## Pb3GaCl7 (C2/m)
r²SCAN+rVV10 results
conventional cell volume: 629.0 Å³
number of atoms in the cell: 22
volume per atom: 28.59 Å³

## sodium silver rhodium fluoride NaAgRhF6 (P42nm)
r2SCAN meta-GGA results
unit cell volume (Z = 2): 252.9 Å³
volume per atom: 14.05 Å³

## lithium tin arsenide LiSnAs (R3m)
r2SCAN meta-GGA results
cell volume (hexagonal axes): 219.6 Å³
number of atoms in the cell: 9

## zinc-blende SiGe
MACE-MPA-0 (machine-learned potential) results
unit cell volume: 173.6 Å³
number of formula units Z: 4

## magnesium tungsten cobalt phosphide MgW2CoP4 (R3m)
r²SCAN+rVV10 results
volume of the unit cell (hexagonal axes): 364.3 Å³
number of formula units Z: 3

## TmCuSn intermetallic (F-43m)
DFT (PBE) results
unit cell volume (Z = 4): 264.2 Å³

## scandium zirconium nitride Sc3ZrN (P63/mmc)
r2SCAN meta-GGA results
unit cell volume: 381.6 Å³
number of formula units Z: 4

## ScTiPd3Au4 (Cm)
PET-MAD-S 1.6 (machine-learned potential) results
unit cell volume: 296.7 Å³
number of atoms in the cell: 18
volume per atom: 16.48 Å³

## Ru2PtIn intermetallic (I4/mmm)
DFT-LDA results
conventional cell volume (8 atoms): 118.1 Å³

## Se2 Sn3 Te1 (P-3m1)
r2SCAN meta-GGA results
conventional cell volume: 173.2 Å³
number of formula units Z: 1
volume per atom: 28.86 Å³

## hafnium zirconium oxide HfZrO4 (Pc)
DFT (PBEsol) results
unit cell volume: 138.3 Å³
number of atoms in the cell: 12

## Hf1 Po1 Se4 (P2/m)
r²SCAN+rVV10 results
cell volume (6 atoms): 165.7 Å³